Calculations on Mo2RhAl (space group P4/mmm) with DFT (PBEsol) yield a lowest ω_opt(Γ) (< 0 if imaginary) of 112.1 1/cm.
With hybrid DFT (HSE06), we obtain for orthorhombic LaThGe2MoN7 (space group Cmm2) a formation energy from the elements of -0.75 eV/atom.
With DFT (r2SCAN), we obtain for rhombohedral Mo2V3Nb2 (space group R-3m) a C11 of 257 GPa, a C12 of 153 GPa, a C13 of 151 GPa, a C33 of 248 GPa, a C44 of 79.8 GPa and a C14 of -26.8 GPa.
With DFT (r2SCAN), we obtain for monoclinic Ba5Ru2O11 (space group C2/c) a compression modulus of 92 GPa.
With r²SCAN with HSE06's shift, we obtain for amorphous As44Ge26Te21Se9 (remark: a learned potential made the glass) a n at 1550 nm of 4.225.
With r²SCAN+U, we obtain for monoclinic RuMnLaCaO6 (space group Pc) an electron effective mass in a direction tilted 18 degrees from the perpendicular to the ab plane of 0.48 m_0, an effective electron mass in the b direction of 0.90 m_0 and an electron effective mass m_e* at 18° from a of 3.3 m_0.
Calculations on tetragonal Fe2Ba3O5Te (space group P4/mmm) with DFT (r2SCAN) yield an in-plane (ab) electron effective mass of 12 m_0.
Calculations on monoclinic CdSbAs (space group C2) with r²SCAN+rVV10 yield a density of 6.12 g/cm³, an energy above the lowest-energy combination of other phases of 27 meV/atom and an E_coh of 2.47 eV/atom.
Calculations on PdNi2CoIn2 (space group Cmmm) with PET-OMat-S (machine-learned potential) yield a compression modulus of 103 GPa.
Calculations on rhombohedral W3Lu2O12 (space group R3) with DFT (r2SCAN) yield a magnetic moment of 0.00 μB per atom.
With PET-MAD-S 1.6 (machine-learned potential), we obtain for rhombohedral Cd2Pb3S3Te2 (space group R3m) (remark: without LO-TO splitting) a maximum zone-center phonon frequency (no LO-TO splitting) of 233 1/cm.
Calculations on tetradymite-type Bi2Te2Se (space group R-3m) (+0.75% uniaxial strain along [1-100]) with rVV10 yield a strain energy per atom of 0.295 meV/atom and a uniaxial normal stress (compression negative) of 0.370 GPa.
With DFT (r2SCAN), we obtain for Ba2Rh2Sn2N (space group C2/m) a Ba-site V_zz of 5.45 ×10²¹ V/m², a η_Q(Ba) of 0.87, a modulus of the barium nuclear quadrupole coupling e²Qq/h of 31.1 MHz, a highest Ba NQR frequency of 17.4 MHz, a Rh-site V_zz of 1.56 ×10²¹ V/m² and a η_Q(Rh) of 0.55.
Calculations on tetragonal Sn2InLa2 (space group P4/mbm) with DFT (r2SCAN) yield an In 5p orbital occupancy per atom of 1.9, a barycentre of the filled part of the In 5p band referenced to the Fermi energy of -2.38 eV, a Sn 5s orbital occupancy per atom of 1.3, a barycentre of the filled part of the Sn 5s band referenced to the Fermi energy of -7.42 eV, a Sn 5p orbital occupancy per atom of 2.7 and a barycentre of the filled part of the Sn 5p band referenced to the Fermi energy of -2.30 eV.
With r²SCAN+rVV10, we obtain for orthorhombic CuLaRaTe3 (space group Cmcm) an energy above hull (E_hull) of 0.0 meV/atom, an E_coh of 4.42 eV/atom, a density of 6.58 g/cm³ and a ΔH_f (incl. SOC) of -1.488 eV/atom.
Calculations on Ra2US4 (space group Pbam) with r²SCAN+rVV10 yield a m_h* (∥ c) of 1.1 m_0 and a m_h* along a of 35 m_0.
Calculations on BaCo2Ge2 (space group I4/mmm) with DFT (r2SCAN) yield a ρ × λ (worst axis) of 46.2 ×10⁻¹⁶ Ω m².
Calculations on orthorhombic HfSc2S5 (space group Cmcm) with r²SCAN + spin-orbit coupling yield an intrinsic Seebeck coefficient at 900 K of 510 uV/K.
With r²SCAN+D3(BJ), we obtain for monoclinic ScSb3Se4Te2 (space group Pm) a lowest ω_opt(Γ) (< 0 if imaginary) of 48.21 1/cm.
Calculations on hexagonal Au2MnZr6 (space group P-62m) with DFT (r2SCAN) yield a CIE L* of 77, a CIE a* of 4, a CIE b* of -1 and a C*_ab of 4.
Calculations on cubic gallium nitride (110) on top of gold(III) oxide (010) with r²SCAN+rVV10 yield a work of separation W_sep of 2.23 J m-2, a closest atomic contact across the interface of 1.47 Å and an interface dipole of -1.16 eV.
Calculations on tetragonal IrMnHf2 (space group P4/mmm) with DFT (r2SCAN) yield a Fermi-level DOS including spin-orbit effects of 0.22 per eV per atom and an E_coh with spin-orbit coupling of 6.02 eV/atom.
With r²SCAN+rVV10, we obtain for a (0 1 0)-oriented monoclinic Ag2GeTe3 surface (space group Cc) (20.0 Å thin film) a calculated direct band gap of 0.334 eV.
Calculations on orthorhombic Ga3In2Sb3As2 (space group Imm2) with r²SCAN+rVV10 yield a density of 5.60 g/cm³, an energy above the lowest-energy combination of other phases of 27 meV/atom and an E_coh of 3.16 eV/atom.